Computed values

Task: estimate the DFT (r2SCAN) result for YPd7Si2 [I4/mmm].
Answer: worst-axis ρ<sub>0λ</sub> 21.5 ×10⁻¹⁶ Ω m²

Q: What does DFT (r2SCAN) give for MoRh6Ir2 [C2/m]?
A: The worst-axis ρ<sub>0λ</sub> is 10.3 ×10⁻¹⁶ Ω m².